Crystal & Space group & System & Method & Result \\
\hline
trigonal Hf$_3$Se$_5$Te$_3$Ti & P3m1, trigonal & at 8 GPa & PBEsol+DMFT & electronic heat capacity coefficient γ 7.57 mJ/(mol K²) \\
YbBi2O4 & P21/m & - & r2SCAN+rVV10 & energy above hull 123 meV/atom; cohesive energy 4.62 eV/atom; states at Fermi level 0.71 per eV per atom; unenhanced Sommerfeld coefficient 11.76 mJ/(mol K²); density 9.61 g/cm³; formation energy with spin-orbit coupling -1.856 eV/atom \\
monoclinic BiBrI$_2$ & C2/m, monoclinic & - & r2SCAN+rVV10 & isochoric heat capacity (50 K) 66.4 J/(mol K); isochoric heat capacity (100 K) 88.0 J/(mol K); isochoric heat capacity (200 K) 96.4 J/(mol K); isochoric heat capacity (298 K) 98.4 J/(mol K); isochoric heat capacity (600 K) 99.6 J/(mol K); isochoric heat capacity (1000 K) 99.6 J/(mol K) \\
Ir5Sn6Bi & I4mm & - & r2SCAN & energy above hull 32 meV/atom; cohesive energy 5.00 eV/atom; states at Fermi level 0.14 per eV per atom; unenhanced Sommerfeld coefficient 4.0 mJ/(mol K²); density 12.82 g/cm³; formation energy with spin-orbit coupling -0.181 eV/atom \\